First-principles data

According to derived from AMSET without the carriers' screening of phonons (r2SCAN's bands fitted to HSE06's, with spin-orbit coupling), and from the phonons' Boltzmann equation (r2SCAN+rVV10), ordered Mg₀.₇₅Zn₀.₂₅Te [P4̄3m, cubic] has a figure of merit zT at 900 K and optimal hole doping, with κl scaled from its 300 K value of 0.303.

At the derived from AMSET without the carriers' screening of phonons (r2SCAN's bands fitted to HSE06's, with spin-orbit coupling), and from the phonons' Boltzmann equation (r2SCAN) level, Mg8ZnN6 [P63/mcm] shows a figure of merit zT at 900 K and optimal hole doping, with κl scaled from its 300 K value of 0.206.